r2SCAN-L gives Co2RuSi5Ti [P3m1] (remark: doubtful: it includes the strain energy of another functional's geometry) an energy of formation of -0.36 eV per atom.

In the lab, MoC (phase not stated) shows a formation enthalpy of -28.5 kJ/mol, or -0.148 eV/atom (298.15 K). r2SCANh predicts that TiP-type molybdenum monocarbide has an energy of formation of 0.10 eV per atom.

r2SCAN+rVV10 gives SbSc5Te5 [C2/m] an energy of formation of -1.37 eV per atom.

r2SCAN meta-GGA gives LaNbO4 [P2/c] an energy of formation of -3.42 eV per atom.

r2SCAN meta-GGA gives Al5Ni4Rh [P4/mmm] an energy of formation of -0.76 eV per atom.

r2SCAN+rVV10 predicts that Cs4Pm3BiS8 [R-3m] has an energy of formation of -1.84 eV per atom.

DFT-LDA predicts that AuInN2Ti4 [P-6m2] (remark: doubtful: it includes the strain energy of another functional's geometry) has an energy of formation of -1.49 eV per atom.

DFT (PBEsol) predicts that Ni2CuIn5 [Imm2] has an energy of formation of 0.01 eV per atom.